Calculated properties

According to DFT (r2SCAN), Cu₃Au₂Ge [Cmmm, orthorhombic] has a resistivity times mean free path along worst axis of 16.7 ×10⁻¹⁶ Ω m².
According to DFT (r2SCAN), Sr₂RhCu₂ [Immm, orthorhombic] has a resistivity times mean free path along worst axis of 35.9 ×10⁻¹⁶ Ω m².
According to r²SCAN+rVV10, ordered CaMg₀.₅Zn₀.₅Bi₂ [I4̄m2, tetragonal] has a resistivity times mean free path along worst axis of 191 ×10⁻¹⁶ Ω m².
According to DFT (r2SCAN), TaNbRhPt [Pmmm, orthorhombic] has a resistivity times mean free path along worst axis of 7.64 ×10⁻¹⁶ Ω m².
At the DFT (r2SCAN) level, Ag₇Ga₂ [P3̄1m, trigonal] shows a resistivity times mean free path along worst axis of 11.1 ×10⁻¹⁶ Ω m².
At the DFT (r2SCAN) level, AgAuZn₂ [Cm, monoclinic] shows a resistivity times mean free path along worst axis of 11.4 ×10⁻¹⁶ Ω m².
At the DFT (r2SCAN) level, Pd₂CuSn [P4/mmm, tetragonal] shows a resistivity times mean free path along worst axis of 13.0 ×10⁻¹⁶ Ω m².
According to DFT (r2SCAN), SrY₂Zn₃ [P4/mmm, tetragonal] has a resistivity times mean free path along worst axis of 33.9 ×10⁻¹⁶ Ω m².
At the DFT (r2SCAN) level, Hf2Ni3PdAl2 [P-4m2] shows a resistivity times mean free path along worst axis of 10.7 ×10⁻¹⁶ Ω m².
At the DFT (r2SCAN) level, ScTaRh2 [P4/mmm] shows a resistivity times mean free path along worst axis of 9.39 ×10⁻¹⁶ Ω m².
According to DFT (r2SCAN), Ca₆PdZn₂ [Immm, orthorhombic] has a resistivity times mean free path along worst axis of 30.1 ×10⁻¹⁶ Ω m² and a spin polarisation of current of -5 %.
According to DFT (r2SCAN), NiRh₃Ge [Cmcm, orthorhombic] has a resistivity times mean free path along worst axis of 39.8 ×10⁻¹⁶ Ω m².
At the DFT (r2SCAN) level, RhBiP [P2₁/c, monoclinic] shows a resistivity times mean free path along worst axis of 414 ×10⁻¹⁶ Ω m².
At the DFT (r2SCAN) level, Mg₂Ir₃Sn₂ [R3̄m, rhombohedral] shows a resistivity times mean free path along worst axis of 32.2 ×10⁻¹⁶ Ω m².
At the r²SCAN+rVV10 level, Y₄RhTe₂Se [P2/m, monoclinic] shows a resistivity times mean free path along worst axis of 30.1 ×10⁻¹⁶ Ω m².
At the DFT (r2SCAN) level, LaPdCuGa₂ [P4/nmm, tetragonal] shows a resistivity times mean free path along worst axis of 23.0 ×10⁻¹⁶ Ω m².
At the DFT (r2SCAN) level, Y₂ScCu₄Si₄ [Immm, orthorhombic] shows a resistivity times mean free path along worst axis of 52.6 ×10⁻¹⁶ Ω m².
At the r²SCAN+rVV10 level, CaYTe₂ [R3̄m, rhombohedral] shows a resistivity times mean free path along worst axis of 29.3 ×10⁻¹⁶ Ω m².
According to DFT (r2SCAN), ScZr₂FeCu₂Al₃ [Amm2, orthorhombic] has a resistivity times mean free path along worst axis of 54.0 ×10⁻¹⁶ Ω m².
According to DFT (r2SCAN), ordered Ga₀.₂₅Al₀.₇₅ [I4/mmm, tetragonal] has a resistivity times mean free path along worst axis of 5.71 ×10⁻¹⁶ Ω m².
At the DFT (r2SCAN) level, Au₈In₃Sn [Cm, monoclinic] shows a resistivity times mean free path along worst axis of 19.4 ×10⁻¹⁶ Ω m².
According to DFT (r2SCAN), Sc₂GaGe₂ [Immm, orthorhombic] has a resistivity times mean free path along worst axis of 24.7 ×10⁻¹⁶ Ω m².
At the r²SCAN+U level, Bi₂NiCrO₆ [P2₁/c, monoclinic] shows a resistivity times mean free path along worst axis of 66.2 ×10⁻¹⁶ Ω m² and a spin polarisation of current of 100 %.
According to r²SCAN+rVV10, Ba₈Pd₂Cu [C2/m, monoclinic] has a resistivity times mean free path along worst axis of 75.5 ×10⁻¹⁶ Ω m² and a spin polarisation of current of -11 %.